Computed values

Calculations on HfMoCN [P3m1] with rSCAN yield a unit cell volume of 44.39 Å³ and a number of atoms in the cell of 4. With r2SCAN+rVV10, we obtain for InCdIr [Pmmm] a unit cell volume of 62.85 Å³ and a number of atoms in the cell of 3.